Computed values

We ran DFT-PBEsol on TiIr5 (F-43m) and found that its calculated band gap Eg is 0.00 eV.